TaZrLa2Ge2 (Immm) by r2SCAN meta-GGA → unit cell volume (12 atoms) 294.5 Å³
WN2 (P-6m2) by PET-OMat-S+D3(BJ) (machine-learned potential) → unit cell volume 28.66 Å³, number of formula units Z 1
In3As2 (R-3m) by r²SCAN+D3(BJ)+SOC → conventional cell volume (hexagonal axes) 356.9 Å³, number of atoms in the cell 15
MgHfPd2 (Fm-3m) by SOGGA → unit-cell volume (Z = 4) 264.4 Å³
MgBa2B2O6 (C2/m) by PET-OMat-S (machine-learned potential) → unit cell volume (22 atoms) 286.7 Å³
Pt2TiZrSi2 (P-4m2) by sX-LDA → cell volume V 103.3 Å³, number of formula units Z 1, volume per atom 17.22 Å³
PtLiNa3O4 (Cm) by r2SCAN meta-GGA → unit cell volume (18 atoms) 227.1 Å³, volume per atom 12.62 Å³
B2 AuMg (Pm-3m) by DFT-LDA → cell volume (2 atoms) 33.19 Å³, volume per atom 16.59 Å³
GaBNSb (R3m) by GGA-PBE → cell volume V (hexagonal axes, Z = 3) 189.4 Å³
NiCoFe5 (R3m) by MEAM (force field) → conventional cell volume (hexagonal axes, Z = 3) 243.0 Å³
Rb2KCu3AsP (R3m) by HSE06 hybrid DFT → cell volume V (hexagonal axes, Z = 3) 638.0 Å³
PtCo2V (R-3m) by r2SCAN meta-GGA → volume of the conventional unit cell (hexagonal axes, 36 atoms) 450.0 Å³